Compound	Symmetry	Method	Result
rhombohedral Fe3CrSb2(PO4)6	#146	r²SCAN+U	spin splitting between the valence band edges 0.48 eV; energy separation between the spin-up and spin-down conduction band minima 0.03 eV
tetragonal TaVNi2Al2 intermetallic	#115	MACE-MPA-0 (machine-learned potential)	lowest zone-center optical phonon frequency (negative if imaginary) 127.6 cm-1